With PBE, we obtain for orthorhombic Ba2OCl2 (Cmmm) a unit cell volume (Z = 2) of 291.6 Å³ and a volume per atom of 29.16 Å³.
With r2SCAN, we obtain for rhombohedral LaMoN3 (R-3c) a cell volume (hexagonal axes, 30 atoms) of 378.9 Å³.
With PBEsol+D3(BJ), we obtain for rhombohedral AgInTe2 (R3m) a cell volume (hexagonal axes, 12 atoms) of 381.9 Å³.
With r²SCAN+rVV10, we obtain for cubic Mg3InN (Pm-3m) a cell volume V (Z = 1) of 82.25 Å³ and a volume per atom of 16.45 Å³.